Task: estimate the r2SCAN result for ScY₃O₆ (No. 146).
Answer: total spin moment 0.00 μB per formula unit